r2SCAN gives TiNa3KS4 [P-43m] a volume of the conventional unit cell (Z = 1) of 286.6 Å³.
SevenNet-0 (machine-learned potential) predicts that B20 MnSi [P213] has a unit cell volume (8 atoms) of 92.72 Å³ and a volume per atom of 11.59 Å³.
r2SCAN gives WC [P63mc] a unit cell volume (4 atoms) of 50.14 Å³ and a volume per atom of 12.53 Å³.
r2SCAN+rVV10 gives ZnTh2P2O2 [P-4m2] a volume of the unit cell of 125.6 Å³ and a number of atoms in the cell of 7.
r2SCAN predicts that ScNi4P2 [P42/mnm] has a cell volume of 167.9 Å³ and a number of atoms in the cell of 14.
r2SCAN+rVV10 predicts that InGeTe3 [P-31m] has a unit-cell volume of 320.0 Å³, a number of atoms in the cell of 10 and a volume per atom of 32.00 Å³.
r2SCAN+rVV10 gives NbScOSe3 [C2/m] a conventional cell volume of 869.3 Å³ and a number of atoms in the cell of 48.
r2SCAN predicts that Ga2Sc5Sb [Cmcm] has a unit-cell volume of 692.2 Å³ and a number of formula units Z of 4.
PBEsol predicts that Pt5PdAg2 [Amm2] has a unit cell volume of 245.4 Å³ and a number of formula units Z of 2.
PBE gives ZnMg3O4 [Cmmm] a volume of the unit cell of 158.9 Å³ and a number of atoms in the cell of 16.
PBEsol gives VTaS5 [I4mm] a unit cell volume of 432.7 Å³ and a number of atoms in the cell of 14.
PBEsol gives Al8Cu3Co3Ni2 [Amm2] a unit cell volume of 383.0 Å³, a number of atoms in the cell of 32 and a volume per atom of 11.97 Å³.
r2SCAN gives rock-salt CdSe a unit cell volume (8 atoms) of 184.3 Å³.
SevenNet-0 (machine-learned potential) gives TiPtNiZn [I-4m2] (remark: doubtful: it relaxed to a cell whose proportions differ from the given one's by over 8%) a volume of the conventional unit cell of 111.9 Å³, a number of formula units Z of 2 and a volume per atom of 13.98 Å³.
r2SCAN gives Mo2Ta [P-3m1] a volume of the conventional unit cell of 97.80 Å³ and a number of formula units Z of 2.
PBEsol gives Ru2Co15Lu2 [R-3m] a cell volume (hexagonal axes, Z = 3) of 697.1 Å³.
SevenNet-0 (machine-learned potential) predicts that KCsSe [F-43m] has a conventional cell volume of 549.0 Å³, a number of formula units Z of 4 and a volume per atom of 45.75 Å³.
r2SCAN predicts that wurtzite CdO [P63mc] has a volume of the unit cell (Z = 2) of 65.00 Å³ and a volume per atom of 16.25 Å³.
PBEsol predicts that AlB2-type NbB2 [P6/mmm] has a unit cell volume of 27.29 Å³ and a number of formula units Z of 1.
PBE predicts that ZnCdNa2Sb2 [Pmc21] has a conventional cell volume of 311.4 Å³ and a number of formula units Z of 2.
PBEsol gives MgCu2-type Ni2Pu a unit cell volume (24 atoms) of 341.1 Å³ and a volume per atom of 14.21 Å³.
PET-OMat-S (machine-learned potential) predicts that Zn2Cd3S3Se2 [R3m] has a conventional cell volume (hexagonal axes) of 753.2 Å³, a number of atoms in the cell of 30 and a volume per atom of 25.11 Å³.
PBE predicts that GaP has a cell volume V of 166.5 Å³ and a number of formula units Z of 4.
LDA gives Ca2Li5Al2 [P4/mmm] a cell volume of 191.9 Å³ and a number of atoms in the cell of 9.